Simulation summary

| formula | symmetry | theory | remark | share of the equilibrium shape on its main form of face [%] |
|---|---|---|---|---|
| Hf2OZr | Cc | r²SCAN+rVV10 | 61% if the elements aren't told apart | 21 |